crystal & space group & case & method & enthalpy of formation [eV atom⁻¹] & lab value \\
\hline
LiBeSb & F-43m & - & HSE06 & -0.36 & - \\
ThBi & Pm$\bar{3}$m & - & r2SCAN+rVV10 & -0.68 & - \\
Ca2Pt2Hg & C2/c & - & r²SCAN & -0.88 & - \\
cubic Li$_{3}$Bi & - & - & r2SCAN+rVV10 & -0.62 & formation enthalpy -224 kJ/mol, or -0.581 eV/atom (BiF3 type (D0_3), 298 K) \\
K$_{3}$Ag$_{2}$O$_{4}$ & Cmcm & - & r²SCAN & -0.92 & - \\
BaAuSF & P4$_{2}$/ncm & - & r2SCAN+rVV10 & -2.29 & - \\
Ta$_{3}$VC$_{2}$ & P3m1 & - & PBEsol & -0.60 & - \\
ordered SnSe$_{0.75}$S$_{0.25}$Te & - & two-dimensional crystal & MACE-MPA-0 (machine-learned potential) & -0.23 & - \\
Li$_{6}$AsN & R$\bar{3}$m & - & PBEsol & -0.35 & - \\
MnP-type FeP & Pnma & - & PBE & -0.63 & formation enthalpy -30 kcal/mol (298 K) \\
Sb$_{6}$O$_{13}$ & Cm & - & r²SCAN & -1.44 & Sb6O13 (Fd-3m): formation enthalpy -2805.8 kJ/mol (298 K) \\
RbCuF$_{4}$ & I4/mcm & - & HSE06 & -2.02 & - \\